Simulation summary

Crystal  Space group  System  Functional  Remark  Result
ordered GeSe0.8S0.2  C2/m  electrons  HSE06 with spin–orbit coupling  -  Seebeck coefficient at 600 K and a carrier concentration of 1e+18 cm⁻³ 26 μV/K; Seebeck coefficient at 600 K and a carrier concentration of 1e+19 cm⁻³ -247 μV/K; Seebeck coefficient at 600 K and a carrier concentration of 1e+20 cm⁻³ -157 μV/K; Seebeck coefficient at 600 K and a carrier concentration of 1e+21 cm⁻³ -69 μV/K
SiGe(100)/Er interface  -  -  r2SCAN with HSE06 band edges  4f levels left out  n-type SBH 0.249 eV; p-type SBH 0.786 eV
Ba2CN2Br2  C2/m  ε_biax = -0.5% in the (001) plane  DFT (r2SCAN)  -  calculated band gap 4.3 eV
B2NSb  I-42d  -  PET-MAD-S 1.6 (machine-learned potential)  -  average volume per atom 11 Å³ per atom
ZrNiGa2  Cmcm  -  DFT (r2SCAN)  -  electronic DOS at the Fermi energy 0.48 per eV per atom
alpha-aluminum(III) oxide  R-3c  complex of a Ca-for-Al substitution and a Zn-for-Al substitution  DFT (r2SCAN)  -  acceptor ionization energy (1-/0) 0.59 eV; charge-state transition level (2-/1-) referenced to the VBM 1.43 eV
Cd3TeS2  Cc  -  r2SCAN+rVV10  -  average volume per atom 28 Å³ per atom
Mg2ZnWO6  R3  -  DFT (r2SCAN)  -  average Bader volume of Mg 4.6 Å3; average Bader volume of Zn 9.8 Å3; average Bader volume of W 8.7 Å3; average Bader volume of O 13.2 Å3
SrMg3Zn3  P63/m  -  DFT (r2SCAN)  -  ρλ along the worst axis 17.0 ×10⁻¹⁶ Ω m²
Fe2Pd3Pt2  C2/m  -  DFT (r2SCAN)  -  magnetisation μ0M 0.96 T; spin polarisation P(EF) -63 %
Sr2Ni4SnSb3  P-4m2  -  DFT (r2SCAN)  -  ρλ along the worst axis 26.1 ×10⁻¹⁶ Ω m²
Ni9N  Cmmm  -  DFT (r2SCAN)  the magnetic order is undecided  maximum magnetic moment on an individual atom 0.83 μ_B; magnetisation μ0M 0.61 T; unsigned degree of spin polarisation at EF 70 %; energetic preference for ferromagnetism over the lowest-lying alternative ordering 0.0 meV per magnetic atom